Computed values

Sr2PO3F3 (P-1) by r2SCAN meta-GGA => volume of the unit cell 254.7 Å³, number of formula units Z 2, volume per atom 14.15 Å³
LuPd3B (Pm-3m) by PET-OMat-S (machine-learned potential) => volume of the unit cell 78.22 Å³, number of formula units Z 1, volume per atom 15.64 Å³
B2 YZn by revPBE => volume of the unit cell 46.32 Å³, number of atoms in the cell 2
Sc2Al2AsS3 (Imm2) by HSE06 hybrid DFT => volume of the unit cell (Z = 2) 293.6 Å³
Sr3ZnV2O9 (P-3m1) by PBE+U => volume of the unit cell (Z = 1) 182.2 Å³
Al by r2SCAN meta-GGA => volume of the unit cell 63.49 Å³, number of atoms in the cell 4
HfFeS₂ (#162) by optPBE-vdW (remark: not the ground state) => volume of the unit cell (Z = 3) 197.2 Å³
LiU(BO₃)₂ (#148) by r2SCAN meta-GGA => volume of the unit cell (hexagonal axes, 30 atoms) 323.1 Å³